First-principles data

When cesium indium neptunium iodide (CsIn₂NpI₆) (R3) is calculated with r2SCAN+rVV10, the cohesive energy is 3.04 eV/atom, the density is 4.69 g/cm³ and the formation energy with spin-orbit coupling is -1.035 eV/atom.
When wurtzite beryllium monosulfide (P6₃mc) is calculated with AFQMC, the cohesive energy is 4.569 eV/atom. In the lab, BeS (F-43m) shows a cohesive energy of 199.7 kcal/mol.
When Y₃CTe (Cmcm) is calculated with DFT-r2SCAN, the cohesive energy is 5.35 eV/atom, the density is 5.74 g/cm³ and the formation energy with spin-orbit coupling is -0.897 eV/atom.
When lanthanum copper fluoride (LaCu₂F₈) (C2) is calculated with DFT-r2SCAN, the cohesive energy is 4.38 eV/atom and the density is 4.85 g/cm³.
We ran DFT-r2SCAN on intermetallic Ce₅CuSn₃ (P6₃/mcm) and found that its cohesive energy is 4.35 eV/atom, its density is 7.09 g/cm³ and its formation energy with spin-orbit coupling is -0.615 eV/atom.
When intermetallic BaSr₁₂Ca₅ (C2/m) is calculated with DFT-r2SCAN, the cohesive energy is 1.88 eV/atom and the density is 2.40 g/cm³.
We ran r2SCAN+rVV10 on potassium barium neptunium selenide (K₂BaNpSe₄) (P2/m) and found that its cohesive energy is 4.25 eV/atom, its density is 4.92 g/cm³ and its formation energy with spin-orbit coupling is -1.784 eV/atom.
When neptunyl difluoride (NpO₂F₂) (R-3m) is calculated with r2SCAN+rVV10, the cohesive energy is 5.72 eV/atom, the density is 6.74 g/cm³ and the formation energy with spin-orbit coupling is -3.249 eV/atom. Measurements on it find a density of 6.4 g/cm³ (hexagonal).